Computed values

Task: estimate the DFT-r2SCAN result for Y7Au2Se2 [Imm2].
Answer: free-carrier plasma frequency 2.09 eV, rms Fermi velocity ⟨v_F²⟩^(1/2) 2.87 ×10⁵ m/s, product of resistivity and mean free path 34.9 ×10⁻¹⁶ Ω m², smallest principal plasma frequency 1.10 eV, largest principal value of ωp 3.27 eV and product of resistivity and electron mean free path along the most favourable axis 15.3 ×10⁻¹⁶ Ω m²

Task: estimate the DFT-r2SCAN result for MnAgZn2 [Fm-3m].
Answer: free-carrier plasma frequency 7.41 eV, rms Fermi velocity ⟨v_F²⟩^(1/2) 9.79 ×10⁵ m/s, product of resistivity and mean free path 9.84 ×10⁻¹⁶ Ω m² and transport spin polarization 58 %

Task: estimate the DFT-r2SCAN result for Zr5Ga2Sn2 [Cmce].
Answer: free-carrier plasma frequency 2.33 eV, rms Fermi velocity ⟨v_F²⟩^(1/2) 2.52 ×10⁵ m/s, product of resistivity and mean free path 24.9 ×10⁻¹⁶ Ω m², smallest principal plasma frequency 1.46 eV, largest principal value of ωp 2.86 eV and product of resistivity and electron mean free path along the most favourable axis 17.2 ×10⁻¹⁶ Ω m²

Q: What does DFT-r2SCAN give for La2CuSi3 [Imm2]?
A: The free-carrier plasma frequency is 3.13 eV, the rms Fermi velocity ⟨v_F²⟩^(1/2) is 4.11 ×10⁵ m/s, the product of resistivity and mean free path is 22.8 ×10⁻¹⁶ Ω m², the smallest principal plasma frequency is 2.70 eV, the largest principal value of ωp is 3.42 eV and the product of resistivity and electron mean free path along the most favourable axis is 19.4 ×10⁻¹⁶ Ω m².

Task: estimate the r²SCAN+rVV10 result for NiPTe [Pbcn].
Answer: free-carrier plasma frequency 1.87 eV, rms Fermi velocity ⟨v_F²⟩^(1/2) 3.10 ×10⁵ m/s, product of resistivity and mean free path 47.2 ×10⁻¹⁶ Ω m², smallest principal plasma frequency 1.70 eV, largest principal value of ωp 2.02 eV and product of resistivity and electron mean free path along the most favourable axis 41.2 ×10⁻¹⁶ Ω m²

Q: What does DFT-r2SCAN give for SrMg3Ir2 [P6/mmm]?
A: The free-carrier plasma frequency is 3.51 eV, the rms Fermi velocity ⟨v_F²⟩^(1/2) is 4.62 ×10⁵ m/s, the product of resistivity and mean free path is 21.4 ×10⁻¹⁶ Ω m², the smallest principal plasma frequency is 2.19 eV, the largest principal value of ωp is 5.23 eV and the product of resistivity and electron mean free path along the most favourable axis is 11.1 ×10⁻¹⁶ Ω m².

Q: What does DFT-r2SCAN give for Hf3Co [Imm2]?
A: The free-carrier plasma frequency is 3.27 eV, the rms Fermi velocity ⟨v_F²⟩^(1/2) is 3.10 ×10⁵ m/s, the product of resistivity and mean free path is 16.1 ×10⁻¹⁶ Ω m², the smallest principal plasma frequency is 2.07 eV, the largest principal value of ωp is 3.90 eV and the product of resistivity and electron mean free path along the most favourable axis is 11.4 ×10⁻¹⁶ Ω m².

Q: What does DFT-r2SCAN give for Hf4NiSi [I422]?
A: The free-carrier plasma frequency is 2.98 eV, the rms Fermi velocity ⟨v_F²⟩^(1/2) is 2.58 ×10⁵ m/s, the product of resistivity and mean free path is 15.8 ×10⁻¹⁶ Ω m², the smallest principal plasma frequency is 2.66 eV, the largest principal value of ωp is 3.54 eV and the product of resistivity and electron mean free path along the most favourable axis is 13.3 ×10⁻¹⁶ Ω m².

Q: What does DFT-r2SCAN give for Ba2Rh5Ga4 [Fmmm]?
A: The free-carrier plasma frequency is 2.96 eV, the rms Fermi velocity ⟨v_F²⟩^(1/2) is 3.77 ×10⁵ m/s, the product of resistivity and mean free path is 23.4 ×10⁻¹⁶ Ω m², the smallest principal plasma frequency is 2.19 eV, the largest principal value of ωp is 3.74 eV and the product of resistivity and electron mean free path along the most favourable axis is 15.9 ×10⁻¹⁶ Ω m².

Q: What does DFT-r2SCAN give for Hf2Ir6B [Fm-3m]?
A: The free-carrier plasma frequency is 4.33 eV, the rms Fermi velocity ⟨v_F²⟩^(1/2) is 5.64 ×10⁵ m/s and the product of resistivity and mean free path is 15.0 ×10⁻¹⁶ Ω m².

Q: What does DFT-r2SCAN give for Ba3Zn8In3 [Immm]?
A: The free-carrier plasma frequency is 3.53 eV, the rms Fermi velocity ⟨v_F²⟩^(1/2) is 4.35 ×10⁵ m/s, the product of resistivity and mean free path is 21.2 ×10⁻¹⁶ Ω m², the smallest principal plasma frequency is 3.07 eV, the largest principal value of ωp is 3.98 eV and the product of resistivity and electron mean free path along the most favourable axis is 16.1 ×10⁻¹⁶ Ω m².

Q: What does DFT-r2SCAN give for Ca2Ni3SnGe [Pmma]?
A: The free-carrier plasma frequency is 2.68 eV, the rms Fermi velocity ⟨v_F²⟩^(1/2) is 3.13 ×10⁵ m/s, the product of resistivity and mean free path is 23.5 ×10⁻¹⁶ Ω m², the smallest principal plasma frequency is 1.19 eV, the largest principal value of ωp is 3.31 eV and the product of resistivity and electron mean free path along the most favourable axis is 15.5 ×10⁻¹⁶ Ω m².

Task: estimate the DFT-r2SCAN result for CrMnNiGa [F-43m].
Answer: free-carrier plasma frequency 3.71 eV, rms Fermi velocity ⟨v_F²⟩^(1/2) 3.24 ×10⁵ m/s, product of resistivity and mean free path 13.1 ×10⁻¹⁶ Ω m² and transport spin polarization 31 %

Task: estimate the DFT-r2SCAN result for V3Mn4Al [Pmmm].
Answer: free-carrier plasma frequency 3.78 eV, rms Fermi velocity ⟨v_F²⟩^(1/2) 4.60 ×10⁵ m/s, product of resistivity and mean free path 17.3 ×10⁻¹⁶ Ω m², smallest principal plasma frequency 3.55 eV, largest principal value of ωp 4.00 eV and product of resistivity and electron mean free path along the most favourable axis 16.1 ×10⁻¹⁶ Ω m²

Q: What does DFT-r2SCAN give for Fe2AuAl [P4mm]?
A: The free-carrier plasma frequency is 5.81 eV, the rms Fermi velocity ⟨v_F²⟩^(1/2) is 7.70 ×10⁵ m/s, the product of resistivity and mean free path is 12.5 ×10⁻¹⁶ Ω m², the smallest principal plasma frequency is 5.44 eV, the largest principal value of ωp is 5.98 eV and the product of resistivity and electron mean free path along the most favourable axis is 11.1 ×10⁻¹⁶ Ω m².

Task: estimate the r²SCAN+U result for NiMnTaO6 [P42nm].
Answer: free-carrier plasma frequency 0.35 eV, rms Fermi velocity ⟨v_F²⟩^(1/2) 1.32 ×10⁵ m/s, product of resistivity and mean free path 596 ×10⁻¹⁶ Ω m², smallest principal plasma frequency 0.32 eV, largest principal value of ωp 0.40 eV and product of resistivity and electron mean free path along the most favourable axis 490 ×10⁻¹⁶ Ω m²

Q: What does DFT-r2SCAN give for LaOTeS2 [P4/nmm]?
A: The free-carrier plasma frequency is 5.92 eV, the rms Fermi velocity ⟨v_F²⟩^(1/2) is 13.8 ×10⁵ m/s, the product of resistivity and mean free path is 19.3 ×10⁻¹⁶ Ω m², the smallest principal plasma frequency is 0.24 eV, the largest principal value of ωp is 7.25 eV and the product of resistivity and electron mean free path along the most favourable axis is 12.9 ×10⁻¹⁶ Ω m².

Task: estimate the DFT-r2SCAN result for TiNb2Ir [Ama2].
Answer: free-carrier plasma frequency 4.11 eV, rms Fermi velocity ⟨v_F²⟩^(1/2) 3.85 ×10⁵ m/s, product of resistivity and mean free path 11.9 ×10⁻¹⁶ Ω m², smallest principal plasma frequency 3.94 eV, largest principal value of ωp 4.29 eV and product of resistivity and electron mean free path along the most favourable axis 10.8 ×10⁻¹⁶ Ω m²

Task: estimate the DFT-r2SCAN result for VCuSb [I4/mmm].
Answer: free-carrier plasma frequency 4.30 eV, rms Fermi velocity ⟨v_F²⟩^(1/2) 4.90 ×10⁵ m/s, product of resistivity and mean free path 13.8 ×10⁻¹⁶ Ω m², smallest principal plasma frequency 2.47 eV, largest principal value of ωp 4.97 eV and product of resistivity and electron mean free path along the most favourable axis 10.6 ×10⁻¹⁶ Ω m²